[r²SCAN] cadmium zinc selenide (CdZn3Se4) in P-43m, #215: isochoric heat capacity (50 K) = 72.0 J/(mol K), isochoric heat capacity (100 K) = 137.6 J/(mol K), isochoric heat capacity (200 K) = 180.0 J/(mol K), isochoric heat capacity (298 K) = 190.4 J/(mol K), isochoric heat capacity (600 K) = 196.8 J/(mol K), isochoric heat capacity (1000 K) = 198.4 J/(mol K)
[r2SCAN+rVV10] β-GeSe2: isochoric heat capacity (50 K) = 28.8 J/(mol K), isochoric heat capacity (100 K) = 48.6 J/(mol K), isochoric heat capacity (200 K) = 65.1 J/(mol K), isochoric heat capacity (298 K) = 70.2 J/(mol K), isochoric heat capacity (600 K) = 73.5 J/(mol K), isochoric heat capacity (1000 K) = 74.4 J/(mol K); vs lab value: GeSe2 (phase not stated): heat capacity 71.7 J/(mol K) (298.15 K, adiabatic calorimetry)
[r²SCAN] yttrium zirconium oxide (Y4Zr3O12) in P1, #1: isochoric heat capacity (50 K) = 46 J/(mol K), isochoric heat capacity (100 K) = 144 J/(mol K), isochoric heat capacity (200 K) = 294 J/(mol K), isochoric heat capacity (298 K) = 370 J/(mol K), isochoric heat capacity (600 K) = 443 J/(mol K), isochoric heat capacity (1000 K) = 462 J/(mol K)
[r2SCAN+U] lithium strontium nickel fluoride (LiSrNiF6) in P-31c, #163: isochoric heat capacity (50 K) = 39.6 J/(mol K), isochoric heat capacity (100 K) = 93.6 J/(mol K), isochoric heat capacity (200 K) = 162.0 J/(mol K), isochoric heat capacity (298 K) = 190.8 J/(mol K), isochoric heat capacity (600 K) = 215.1 J/(mol K), isochoric heat capacity (1000 K) = 220.5 J/(mol K)
[r2SCAN+U] barium cobalt niobium oxide (Ba2CoNbO6) in I4/mmm, #139: isochoric heat capacity (50 K) = 37 J/(mol K), isochoric heat capacity (100 K) = 97 J/(mol K), isochoric heat capacity (200 K) = 172 J/(mol K), isochoric heat capacity (298 K) = 205 J/(mol K), isochoric heat capacity (600 K) = 236 J/(mol K), isochoric heat capacity (1000 K) = 244 J/(mol K)
[r²SCAN] ZrIr in Cmcm: isochoric heat capacity (50 K) = 18.0 J/(mol K), isochoric heat capacity (100 K) = 35.6 J/(mol K), isochoric heat capacity (200 K) = 45.4 J/(mol K), isochoric heat capacity (298 K) = 47.8 J/(mol K), isochoric heat capacity (600 K) = 49.4 J/(mol K), isochoric heat capacity (1000 K) = 49.6 J/(mol K)
[r2SCAN+U] barium bismuth iron oxide (Ba2BiFeO6) in Fm-3m, #225: isochoric heat capacity (50 K) = 46 J/(mol K), isochoric heat capacity (100 K) = 112 J/(mol K), isochoric heat capacity (200 K) = 184 J/(mol K), isochoric heat capacity (298 K) = 213 J/(mol K), isochoric heat capacity (600 K) = 239 J/(mol K), isochoric heat capacity (1000 K) = 246 J/(mol K)
[r²SCAN] zinc indium gallium sulfide (ZnInGaS4) in I-4, #82: isochoric heat capacity (50 K) = 44.1 J/(mol K), isochoric heat capacity (100 K) = 90.3 J/(mol K), isochoric heat capacity (200 K) = 140.0 J/(mol K), isochoric heat capacity (298 K) = 156.8 J/(mol K), isochoric heat capacity (600 K) = 170.1 J/(mol K), isochoric heat capacity (1000 K) = 172.9 J/(mol K)
[r2SCAN+U] barium cobalt fluoride (Ba2CoF6) in Cmce, #64: isochoric heat capacity (50 K) = 49.5 J/(mol K), isochoric heat capacity (100 K) = 119.7 J/(mol K), isochoric heat capacity (200 K) = 182.7 J/(mol K), isochoric heat capacity (298 K) = 203.4 J/(mol K), isochoric heat capacity (600 K) = 218.7 J/(mol K), isochoric heat capacity (1000 K) = 222.3 J/(mol K)
[r²SCAN] SmAlO3 in Pnma: isochoric heat capacity (50 K) = 11.5 J/(mol K), isochoric heat capacity (100 K) = 31.5 J/(mol K), isochoric heat capacity (200 K) = 69.0 J/(mol K), isochoric heat capacity (298 K) = 91.0 J/(mol K), isochoric heat capacity (600 K) = 114.5 J/(mol K), isochoric heat capacity (1000 K) = 121.0 J/(mol K)
[r2SCAN+rVV10] F2HNO3Xe in Pnma, #62: isochoric heat capacity (50 K) = 49.6 J/(mol K), isochoric heat capacity (100 K) = 83.2 J/(mol K), isochoric heat capacity (200 K) = 112.0 J/(mol K), isochoric heat capacity (298 K) = 131.2 J/(mol K), isochoric heat capacity (600 K) = 163.2 J/(mol K), isochoric heat capacity (1000 K) = 180.0 J/(mol K)
[r2SCAN+U] calcium manganese oxide (Ca3MnO4) in C2/m, #12: isochoric heat capacity (50 K) = 17.6 J/(mol K), isochoric heat capacity (100 K) = 68.8 J/(mol K), isochoric heat capacity (200 K) = 140.0 J/(mol K), isochoric heat capacity (298 K) = 168.0 J/(mol K), isochoric heat capacity (600 K) = 191.2 J/(mol K), isochoric heat capacity (1000 K) = 196.0 J/(mol K)